Computed values

We ran DFT-PBEsol on GeZrO$_{4}$ (R$\bar{3}$m) and found that its cell volume V (hexagonal axes, 18 atoms) is 180.6 Å³. When cubic sodium tetraselenophosphate is calculated with DFT-r2SCAN, the conventional cell volume (16 atoms) is 390.2 Å³. When Tl$_{4}$SbPBi$_{2}$ (I$\bar{4}$) is calculated with DFT-PBEsol, the conventional cell volume (16 atoms) is 571.4 Å³. When aluminium monoxycarbide (I$\bar{4}$2d) is calculated with DFT-HSE06, the volume of the conventional unit cell (Z = 4) is 178.1 Å³. When Tl8Ti8W7O34(SO6)F8 (C2) is calculated with r2SCANh, the volume of the unit cell is 2089 Å³, the number of atoms in the cell is 144 and the volume per atom is 14.51 Å³. We ran rVV10 on Nb$_{2}$S$_{5}$ (P2$_{1}$/m) and found that its unit cell volume is 331.8 Å³ and its number of atoms in the cell is 14. When HfCo$_{4}$Al$_{3}$ (P4/mmm) is calculated with DFT-r2SCAN, the volume of the conventional unit cell (8 atoms) is 100.6 Å³. When EuIrSnGe (Cmc2$_{1}$) is calculated with DFT-r2SCAN, the conventional cell volume (16 atoms) is 349.0 Å³ and the volume per atom is 21.81 Å³. When HgPdO2 (Pmna) is calculated with DFT-PBE, the unit cell volume is 122.7 Å³, the number of atoms in the cell is 8 and the volume per atom is 15.33 Å³. We ran DFT-PBE on MnCoSn (P6$_{3}$/mmc) and found that its unit cell volume (Z = 2) is 88.86 Å³. When mercury(I) fluoride (I4/mmm) is calculated with DFT-r2SCAN, the unit cell volume (8 atoms) is 147.7 Å³ and the volume per atom is 18.46 Å³. We ran DFT-r2SCAN on ZrTi$_{2}$Ni$_{2}$Pd$_{2}$As$_{4}$ (Pm) and found that its volume of the conventional unit cell (Z = 1) is 177.3 Å³. We ran r2SCAN+U on RbNiPdF$_{5}$ (Amm2) and found that its unit-cell volume (16 atoms) is 225.6 Å³. We ran DFT-r2SCAN on SrLa$_{4}$Au$_{5}$ (P4/mmm) and found that its volume of the unit cell is 271.2 Å³ and its number of formula units Z is 1. When Li$_{5}$IrO$_{6}$ (C2/m) is calculated with DFT-r2SCAN, the conventional cell volume is 204.5 Å³ and the number of formula units Z is 2. We ran r2SCAN+D4 on ferrosilite (iron(II) metasilicate) (Pbca) and found that its unit cell volume is 864.0 Å³, its number of atoms in the cell is 80 and its volume per atom is 10.80 Å³. We ran DFT-PBEsol on Ge$_{2}$N$_{2}$O (Cmc2$_{1}$) and found that its unit-cell volume (Z = 4) is 279.4 Å³. We ran r2SCAN+U+rVV10 on NaNiCl₄ (P1̄) and found that its unit-cell volume (Z = 1) is 130.4 Å³. When NbIn3 (Fmmm) is calculated with HSE12s, the unit cell volume (16 atoms) is 330.0 Å³. We ran DFT-r2SCAN on Sr$_{2}$In (Pnma) and found that its unit cell volume (Z = 4) is 472.4 Å³. When Sn4Ge6SiC (Cm) is calculated with DFT-PBEsol, the conventional cell volume is 570.9 Å³, the number of atoms in the cell is 24 and the volume per atom is 23.79 Å³. When C$_{10}$H$_{10}$CdCl$_{2}$N$_{2}$S$_{2}$ (Fdd2) is calculated with r2SCAN+rVV10, the unit cell volume is 2743 Å³ and the number of atoms in the cell is 216. We ran DFT-r2SCAN on Y3P2Te (P-3m1) and found that its unit cell volume (Z = 1) is 149.4 Å³. We ran DFT-PBEsol on SiGe (Cm) and found that its unit cell volume is 425.6 Å³ and its number of formula units Z is 10. We ran DFT-r2SCAN on Fe$_{3}$Sn (Pm$\bar{3}$n) and found that its cell volume V is 113.2 Å³, its number of formula units Z is 2 and its volume per atom is 14.15 Å³. We ran optB88-vdW on Al$_{6}$P$_{5}$As (Cm) and found that its volume of the unit cell is 520.8 Å³ and its number of formula units Z is 2. When Ta$_{4}$FeIr$_{3}$ (I4/mmm) is calculated with DFT-HSE06, the volume of the conventional unit cell (Z = 2) is 246.3 Å³. When C14H24Ge2 (C2/m) is calculated with rVV10, the cell volume V is 782.6 Å³, the number of atoms in the cell is 80 and the volume per atom is 9.782 Å³. We ran PET-MAD-S 1.6 (machine-learned potential) on Ta$_{7}$Rh$_{6}$ (R$\bar{3}$m) and found that its unit cell volume (hexagonal axes, 39 atoms) is 626.4 Å³. When Zr$_{2}$PtS$_{6}$ (P$\bar{3}$1m) is calculated with r2SCAN+D3(BJ), the conventional cell volume is 196.6 Å³, the number of formula units Z is 1 and the volume per atom is 21.85 Å³. When Mg$_{2}$In$_{4}$Se$_{3}$S$_{5}$ (P3m1) is calculated with r2SCAN+rVV10, the volume of the conventional unit cell (14 atoms) is 346.6 Å³. We ran DFT-r2SCAN on Al$_{3}$B$_{2}$NP$_{4}$ (R3m) and found that its volume of the conventional unit cell (hexagonal axes, Z = 3) is 442.2 Å³.